formula; space group; system; method; remark; result; measured
rhombohedral Ti₃SnO₈; R3̄, rhombohedral; -; DFT-PBEsol; -; orientationally averaged effective hole mass (harmonic average) 0.750 mₑ; -
2H-AgInO₂; -; -; DFT-PBEsol; doubtful: the gap is so narrow that the bands may be inverted; orientationally averaged effective hole mass (harmonic average) 1.171 mₑ; -
3C-SiC; -; +3.6% shear strain between [001] and [110]; DFT (r2SCAN); -; orientationally averaged effective hole mass (harmonic average) 0.487 mₑ; unstrained SiC (3C, F-43m): hole mass 0.45 m_e
MgCoTi2O6; R3; -; DFT-PBE; doubtful; "orientationally averaged effective hole mass (harmonic average) 6.872 mₑ; maximum local spin moment 2.534 Bohr magnetons"; -